{"compound": "Pd4Au4Bi", "space_group": "No. 139", "method": "r²SCAN", "remark": "metallic, and in good metals electrons carry most of the heat", "ratio of bulk modulus to shear modulus": 5.33, "longitudinal acoustic velocity [km/s]": 3.49, "transverse acoustic velocity [km/s]": 1.35, "Debye-averaged speed of sound [km/s]": 1.53, "Debye temperature [K]": 177, "minimal lattice thermal conductivity (k_min) [W/(m·K)]": 0.52}
{"compound": "Ir8Rh", "space_group": "No. 139", "system": "(100) slab, 8.1 Å thin film", "method": "HISS", "work function φ [eV]": 4.59}
{"compound": "Mg2NbN3", "space_group": "No. 15", "system": "point defect H_i, at the chemical potential limit most favorable to the defect", "method": "r²SCAN with HSE06 band edges", "defect formation energy at the valence band maximum (q = +1) [eV]": -0.04, "defect formation energy at the valence band maximum (q = -1) [eV]": 3.85}
{"compound": "Cd3Te2Se", "space_group": "No. 9", "system": "hole carriers", "method": "HSE06+SOC", "Seebeck coefficient at 300 K and a carrier concentration of 1e+18 cm⁻³ [μV/K]": 466, "Seebeck coefficient at 300 K and a carrier concentration of 1e+19 cm⁻³ [μV/K]": 277, "Seebeck coefficient at 300 K and a carrier concentration of 1e+20 cm⁻³ [μV/K]": 118, "Seebeck coefficient at 300 K and a carrier concentration of 1e+21 cm⁻³ [μV/K]": 34}
{"compound": "ScTiCu4ZnAl", "space_group": "No. 123", "method": "r²SCAN", "imaginary part of the interband dielectric function at 0.5 eV": 41, "imaginary part of the interband dielectric function at 0.75 eV": 32, "imaginary part of the interband dielectric function at 1 eV": 36, "imaginary part of the interband dielectric function at 1.25 eV": 32, "imaginary part of the interband dielectric function at 1.5 eV": 19, "imaginary part of the interband dielectric function at 2 eV": 11}
{"compound": "ScZr2As", "space_group": "No. 63", "method": "MACE-MPA-0 (machine-learned potential)", "Hill-averaged shear modulus GH [GPa]": 40.45, "E_Hill [GPa]": 106.0, "VRH Poisson's ratio": 0.310, "aggregate compressional wave velocity VP [km/s]": 4.964, "polycrystalline transverse sound velocity [km/s]": 2.603, "Debye temperature derived from elastic moduli [K]": 314.1}
{"compound": "Pd6In2Bi", "space_group": "No. 189", "method": "r²SCAN", "Bader partial charge averaged over Pd sites [e]": -0.31, "Bader partial charge averaged over In sites [e]": 0.69, "Bader partial charge averaged over Bi sites [e]": 0.52}
{"compound": "B2PSb", "space_group": "No. 160", "method": "SevenNet-l3i5+D3(BJ) (machine-learned potential)", "remark": "without LO-TO splitting", "maximum zone-center phonon frequency (no LO-TO splitting) [cm^-1]": 732}